First-principles data

r2SCAN meta-GGA run on SrCa₃O₄ [I4/mmm] finished: total magnetic moment = 0.00 μB/formula unit
PBEsol+U+SOC run on GdAgOTe [P4/nmm] (remark: another spin order may be lower) finished: total magnetic moment = 6.96 μB/formula unit